| Crystal | Symmetry | System | Method | Result | experimental value |
|---|---|---|---|---|---|
| Cs2ZrF6 | P-3m1 | - | r²SCAN, harmonic | r2SCAN first phonon gap ω_top/ω_bottom (no gap = 1) 1.06; vibrational zero-point energy at the r²SCAN level 38.0 meV/atom; r2SCAN vibrational entropy at 298 K 320.4 J/(mol K) | - |
| TlInF4 | Cmcm | - | r²SCAN, harmonic | r2SCAN first phonon gap ω_top/ω_bottom (no gap = 1) 1.34; vibrational zero-point energy at the r²SCAN level 38.0 meV/atom; r2SCAN vibrational entropy at 298 K 208.2 J/(mol K); harmonic heat capacity CV at 298 K (r2SCAN) 133.8 J/(mol K) | - |
| NdTiNbO6 | P21/c | - | r²SCAN, harmonic | r2SCAN first phonon gap ω_top/ω_bottom (no gap = 1) 1.03; vibrational zero-point energy at the r²SCAN level 67.8 meV/atom; r2SCAN vibrational entropy at 298 K 165.6 J/(mol K) | - |
| ZrCl4 | C2/m | - | r²SCAN+D4, harmonic | r2SCAN first phonon gap ω_top/ω_bottom (no gap = 1) 1.14; vibrational zero-point energy at the r²SCAN level 34.5 meV/atom; r2SCAN vibrational entropy at 298 K 166.5 J/(mol K) | ZrCl4 (monoclinic, P2/c): standard entropy 186 J/(mol K) |
| LiSi8 | P-6m2 | - | r²SCAN, harmonic | r2SCAN first phonon gap ω_top/ω_bottom (no gap = 1) 1; vibrational zero-point energy at the r²SCAN level 56.7 meV/atom; r2SCAN vibrational entropy at 298 K 189.0 J/(mol K) | - |
| OsTe2 | Pa-3 | element: Te | r²SCAN+rVV10, harmonic | r2SCAN first phonon gap ω_top/ω_bottom (no gap = 1) 1; vibrational zero-point energy at the r²SCAN level 29.9 meV/atom; r2SCAN vibrational entropy at 298 K 99.3 J/(mol K); Te phonon band center from r2SCAN 166 1/cm; average force constant of the Te atoms from the r2SCAN meta-GGA 221 N/m; r2SCAN rms vibrational amplitude of Te per Cartesian direction at 0 K 0.0298 angstrom | - |
| CaMg2Ag | Cmcm | - | r²SCAN, harmonic | r2SCAN first phonon gap ω_top/ω_bottom (no gap = 1) 1; vibrational zero-point energy at the r²SCAN level 27.5 meV/atom; r2SCAN vibrational entropy at 298 K 144.4 J/(mol K) | - |
| NaCuSe | P4/nmm | element: Cu | r²SCAN, harmonic | r2SCAN first phonon gap ω_top/ω_bottom (no gap = 1) 1; vibrational zero-point energy at the r²SCAN level 23.3 meV/atom; r2SCAN vibrational entropy at 298 K 123.3 J/(mol K); Cu phonon band center from r2SCAN 81 1/cm; average force constant of the Cu atoms from the r2SCAN meta-GGA 31 N/m; r2SCAN rms vibrational amplitude of Cu per Cartesian direction at 0 K 0.0649 angstrom | - |